Computed values

Compound & Space group & Case & Functional & Remark & Result \\
\hline
FePS & P2$_{1}$/c, No. 14 & arsenic substitutional on sulfur (AsS) & r2SCAN with HSE06 band edges & further charges may be stable & unpaired electrons (charge +1) 2; unpaired electrons (charge -1) 0.00 \\
Mg$_{3}$Rb$_{4}$H$_{10}$ & Cmce, No. 64 & vacancy on the hydrogen sublattice (VH), Wyckoff position 8f (0, 0.24, 0.36) & r2SCAN with HSE06 band edges & - & transition level above valence band (+1/0) 2.71 eV; transition level below conduction band (+1/0) 1.75 eV; transition level above valence band (0/-1) 3.91 eV; transition level below conduction band (0/-1) 0.55 eV \\
ZrHSeBr & R3m, No. 160 & - & r2SCAN+rVV10 & - & exfoliation energy 20.9 meV/Å²; exfoliation energy 58 meV/atom; layer step in vacuum level 1.35 eV; layer thickness between outermost nuclei 3.66 Å \\
kesterite ZnAg$_{2}$GeS$_{4}$ & - & fluorine substitutional on sulfur (FS), at the defect's most favorable μ limit & r2SCAN with HSE06 band edges & - & formation energy with Fermi level at valence band top (charge +1) -0.03 eV; formation energy with Fermi level at valence band top (charge 0) 1.63 eV; formation energy with Fermi level at valence band top (charge -1) 2.75 eV \\